Calculated properties

compound  space group  case  method  formation energy with Fermi level in mid gap [eV]
BSe3Tl3  P2_1/m  F_Se center, site 4f at 0.25 0.58 0.17, in the growth that favours it most  r2SCAN+rVV10 with HSE06 band edges  0.87